First-principles data

Q: What does SevenNet-l3i5 (machine-learned potential) give for As4Fe4KRb in Cmmm?
A: The cell volume (20 atoms) is 410.0 Å³.

Task: estimate the AM05 result for AlAs3GaIn in C222_1.
Answer: cell volume (Z = 4) 590.7 Å³

Task: estimate the rev-vdW-DF2 result for ordered MoS1.5Se0.5 in P3m1.
Answer: unit cell volume (6 atoms) 112.0 Å³ and volume per atom 18.67 Å³

Task: estimate the DFT (r2SCAN) result for Mg2CuIn in I4/mmm.
Answer: volume of the unit cell 149.5 Å³ and number of formula units Z 2

Q: What does DFT (PBE) give for LaGeTe in P4/nmm?
A: The unit-cell volume is 174.2 Å³ and the number of atoms in the cell is 6.

Q: What does DFT (PBEsol) give for MnCoAl2 in I4/mmm?
A: The cell volume (8 atoms) is 96.40 Å³ and the volume per atom is 12.05 Å³.

Task: estimate the DFT (r2SCAN) result for Ba24MnSn7O40 in I-4.
Answer: cell volume (144 atoms) 2727 Å³ and volume per atom 18.94 Å³

Task: estimate the optB86b-vdW result for BaGe2PdRh in I-4m2 (remark: doubtful: it relaxed to a cell whose proportions differ from the given one's by over 8%).
Answer: volume of the unit cell (Z = 2) 213.7 Å³ and volume per atom 21.37 Å³